First-principles data

DFT-PBEsol run on ZrPdGe2 in #26 finished: unit cell volume = 138.4 Å³, number of formula units Z = 2
r2SCAN+rVV10 run on 1T-MoS2 in P-3m1 finished: unit cell volume (Z = 1) = 53.58 Å³
DFT-r2SCAN run on Y6MgRh2 in Immm finished: unit cell volume = 955.1 Å³, number of atoms in the cell = 36
rev-vdW-DF2 run on VPtS4 in #10 finished: unit cell volume = 108.3 Å³, number of formula units Z = 1
DFT-PBE run on TaNbO5 in P21/m finished: unit cell volume (Z = 2) = 197.6 Å³, volume per atom = 14.12 Å³
PET-OMAD-S (machine-learned potential) run on CaZn5 in #191 finished: unit cell volume = 100.2 Å³, number of atoms in the cell = 6
DFT-r2SCAN run on SrTi2H6 in #11 finished: unit cell volume (Z = 8) = 768.2 Å³, volume per atom = 10.67 Å³
DFT-PBEsol run on SnHfO4 in #65 finished: unit cell volume = 147.8 Å³, number of atoms in the cell = 12
PET-MAD-S 1.6 (machine-learned potential) run on epsilon-tantalum(III) nitride in #189 finished: unit cell volume (Z = 3) = 68.71 Å³, volume per atom = 11.45 Å³
rMS-RPBEl run on Ca3Ag2Ga in P4/mmm finished: unit cell volume = 156.7 Å³, number of atoms in the cell = 6, volume per atom = 26.12 Å³
DFT-HSE06 run on spinel tritin tetranitride finished: unit cell volume (Z = 8) = 728.6 Å³
PET-MAD-S 1.6 (machine-learned potential) run on HfTiN2 in P4/nmm finished: unit cell volume (8 atoms) = 85.98 Å³, volume per atom = 10.75 Å³